{"formula": "Al2AsP", "sg": "P3m1", "xc": "r²SCAN", "unit cell volume [Å³]": 86.60, "number of formula units Z": 1}
{"formula": "monoclinic Bi7O5F11", "sg": "No. 5", "xc": "revPBE", "unit cell volume (Z = 2) [Å³]": 756.2}
{"formula": "orthorhombic SrLuAuS3", "sg": "No. 63", "xc": "HSE06", "unit cell volume (24 atoms) [Å³]": 537.1}
{"formula": "triclinic Bi3Nb12WO36", "sg": "No. 1", "xc": "r²SCAN", "unit cell volume (Z = 1) [Å³]": 671.3, "volume per atom [Å³]": 12.91}
{"formula": "cubic Ca2Y6SbSe7", "sg": "No. 225", "xc": "PBEsol", "unit cell volume [Å³]": 1546, "number of atoms in the cell": 64}
{"formula": "Cu2ZnI4", "sg": "I-42m", "xc": "r²SCAN", "unit cell volume [Å³]": 439.2, "number of formula units Z": 2, "volume per atom [Å³]": 31.37}
{"formula": "monoclinic Li2Nb2N3F3", "sg": "No. 5", "xc": "SevenNet-0 (machine-learned potential)", "unit cell volume (Z = 2) [Å³]": 240.3}
{"formula": "K2CdO2", "sg": "I4/mmm", "xc": "HSE06", "unit cell volume (10 atoms) [Å³]": 219.3}
{"formula": "wurtzite MgTe", "xc": "HSE06", "unit cell volume [Å³]": 134.7, "number of atoms in the cell": 4}
{"formula": "rhombohedral HfSe2", "sg": "No. 166", "xc": "HSE06+D3", "unit cell volume (hexagonal axes, 9 atoms) [Å³]": 235.5}
{"formula": "monoclinic GaS", "sg": "No. 12", "xc": "HSE06+D3", "unit cell volume (Z = 12) [Å³]": 509.5}
{"formula": "orthorhombic W2CoB2", "sg": "No. 71", "xc": "PBEsol", "unit cell volume [Å³]": 100.8, "number of atoms in the cell": 10}